Ti4W2VNbC8 (C2/m) / r2SCAN meta-GGA / energy of formation -0.70 eV per atom
Ga4Ni13Sc6 (Im-3m) / r2SCAN meta-GGA / interband ε2 (3 eV) 13 / interband ε2 (5 eV) 6.8
BiZr4Sb (I4mm) / r2SCAN meta-GGA / elastic constant (C11) 137 GPa / elastic constant (C12) 97.5 GPa / elastic constant (C13) 82.2 GPa / elastic constant (C33) 179 GPa / elastic constant (C44) 10.9 GPa / elastic constant (C66) 81.9 GPa
TiSi3C4 (P-4m2), under an applied pressure of 8 GPa / PET-OMat-S (machine-learned potential) / volume 10.8 Å³ per atom
GaZn2CoLa (P4/mmm) / r2SCAN + SOC / spin magnetisation 0.11 T
FeNi2Pt9 (P4/mmm) / r2SCAN meta-GGA / resistivity times mean free path along worst axis 9.48 ×10⁻¹⁶ Ω m² / spin polarisation of current 30 %
CuSiAsSe (R3m) / DFT (PBEsol) / density of states within about 0.2 eV of the Fermi level 0.117 states/eV per atom / shear modulus (Hill average) 31.94 GPa / Young's modulus (Hill average) 84.41 GPa / elastic constant C11 119.3 GPa / elastic constant C12 65.42 GPa / elastic constant C13 47.68 GPa
PdMn2KBr8 (P-1) / r2SCAN+U+rVV10 / energy above hull 100 meV/atom / density 4.27 g/cm³
beta-UO4H2 / r2SCAN+rVV10 / field gradient Vzz (U) 96.4 ×10²¹ V/m² / field gradient's asymmetry (U) 0.19 / field gradient Vzz (H) 3.43 ×10²¹ V/m² / field gradient's asymmetry (H) 0.06 / quadrupole coupling size (H) 0.237 MHz / highest NQR line (H) 0.181 MHz
SnIn2Se (I-42d) / r2SCAN+rVV10 / reflectance (450 nm) 38 % / reflectance (550 nm) 39 % / reflectance (633 nm) 42 % / reflectance (650 nm) 42 %
columbite-type Ta2MnO6, T/K = 600 / r2SCAN+U / lattice thermal conductivity (a) 2.4 W/(m K) / lattice thermal conductivity (b) 2.6 W/(m K) / lattice thermal conductivity (c) 4.0 W/(m K)
VCo7 (Fm-3m) / r2SCAN meta-GGA / shear modulus 104 GPa / Young's modulus 262 GPa / Poisson ratio 0.26 / density 8.73 g/cm³ / hydrostatic bulk modulus 179 GPa / universal anisotropy index 1.5
Zn6TaHf2 (P6/mmm) / r2SCAN meta-GGA / states at the Fermi level 0.56 per eV per atom
C15 Laves phase Mg2Ce (Fd-3m) / r2SCAN meta-GGA / states at the Fermi level per eV per atom of its element (Ce 5d) 1.46 / states at the Fermi level per eV per atom of its element (Ce 4f) 0.56
Cs2RbTlCl4 (P2/m) / r2SCAN+rVV10 / nearest neighbours (Tl–Cl) 3.24 Å / nearest neighbours (Rb–Cl) 3.26 Å / nearest neighbours (Cs–Cl) 3.42 Å
NaNd(CO3)2 (Pmc21) / HSE06 hybrid DFT (remark: 4f levels left out) / calculated least direct gap 6.75 eV / calculated band gap with spin-orbit coupling 6.67 eV
alpha-BeO, under an applied pressure of 6 GPa / DFT (PBEsol) / lowest optical phonon at the zone centre (negative if imaginary) 324.2 cm⁻¹ / mean lattice thermal conductivity at 300 K 423.5 W/(m K) / lattice thermal conductivity across the c axis at 300 K 423.7 W/(m K) / lattice thermal conductivity along the c axis at 300 K 423.1 W/(m K) / mean lattice thermal conductivity at 300 K with a single isotope of each element 432.3 W/(m K) [observed: BeO (P63mc) at ambient pressure: thermal conductivity 250 W/(m K) (substrate); BeO (bromellite, P63mc) at ambient pressure: thermal conductivity 370 W/(m K) (in the basal plane); BeO (wurtzite, P63mc) at ambient pressure: thermal conductivity 250 W/(m K) (ceramic)]
Ga6Ag5Ca3 (Immm) / r2SCAN meta-GGA / permittivity at 633 nm (ε1) -13 / permittivity at 633 nm (ε2) 19
IrSiTe (P21/c), (100) surface, ending in Te over Ir, from the bulk band edges / r2SCAN meta-GGA / surface electron affinity 4.16 eV
BaAl2SiSe6 (P1), +2.4% biaxial strain in the (010) plane, other dimensions held / MACE-MPA-0 (machine-learned potential) / lowest optical phonon at the zone centre (negative if imaginary) 34.03 cm⁻¹
Ta/GaSb(110) / r2SCAN with HSE06 band edges (remark: this method failed a lab check: a barrier's change between two contacts on one III–V crystal; this method failed a lab check: a barrier's change between two nitrides or other such compounds on Si or Ge) / electron barrier 0.33 eV / hole barrier 0.21 eV
Zn4(C2O4)(PO4)2·2H2O (P2_1/c) / r2SCAN+rVV10 / elastic constant (C11) 101 GPa / elastic constant (C12) 40.0 GPa / elastic constant (C13) 43.4 GPa / elastic constant (C22) 131 GPa / elastic constant (C23) 45.1 GPa / elastic constant (C33) 96.7 GPa
Ta4GaTe6Se2 (Imm2) / r2SCAN+rVV10 / mean Bader charge (Ga) 0.66 e / mean Bader charge (Ta) 1.27 e / mean Bader charge (Te) -0.66 e / mean Bader charge (Se) -0.88 e
K2InBiO (P21/m) / r2SCAN+rVV10 / quadrupole coupling size (Bi) 283 MHz / highest NQR line (Bi) 47.2 MHz / field gradient Vzz (O) 7.18 ×10²¹ V/m² / field gradient's asymmetry (O) 0.06 / quadrupole coupling size (O) 4.45 MHz / highest NQR line (O) 1.33 MHz
Ag2YSi2 (I4/mmm), neutral N interstitial defect (N_i), calculated in a cell of 25 atoms / r2SCAN meta-GGA / largest shift of a host atom 0.189 Å
Bi2AgO4 (P4/ncc), T/K = 600 / r2SCAN meta-GGA / cubic forces at classical thermal displacements percent of harmonic 26 / four phonon percent of heat carrying phonons scattering 14 / tunnelling percent of conductivity 19
AlMgLa2N (P4/mmm) / r2SCAN meta-GGA (remark: metallic, and in good metals electrons carry most of the heat) / bulk over shear modulus 1.53 / longitudinal sound speed 5.21 km/s / transverse sound speed 3.08 km/s / mean sound speed 3.41 km/s / Debye temperature 355 K / minimum lattice thermal conductivity 0.78 W/(m K)
CuSbS3 (R-3), vacant Sb site (VSb), growth conditions giving the lowest defect formation energy / r2SCAN+rVV10 with HSE06 band edges (remark: further charges may be stable) / formation energy with Fermi level at valence band top (charge +1) 2.05 eV / formation energy with Fermi level at valence band top (charge -1) 3.51 eV / formation energy with Fermi level at valence band top (charge -2) 5.00 eV
IrRh4Fe (Pmmm) / r2SCAN + SOC / orbital moments (spins along c, Fe) 0.070 μB
chalcopyrite-type SnZnP2, T/K = 600 / r2SCAN meta-GGA / frequency below which heat is carried (50%) 52 cm-1 / frequency below which heat is carried (90%) 102 cm-1
Sr2SiSe2S2 (P2_1/m), conduction electrons / HSE06 + SOC / Seebeck coefficient at 900 K (doping 1e+18 per cm³) -643 μV/K / Seebeck coefficient at 900 K (doping 1e+19 per cm³) -445 μV/K / Seebeck coefficient at 900 K (doping 1e+20 per cm³) -254 μV/K / Seebeck coefficient at 900 K (doping 1e+21 per cm³) -113 μV/K
In4NiMg (I4/mcm) / r2SCAN+rVV10 / density 7.20 g/cm³ / energy above competing phases 37 meV/atom / cohesive energy 3.00 eV/atom / states at Fermi level 0.39 per eV per atom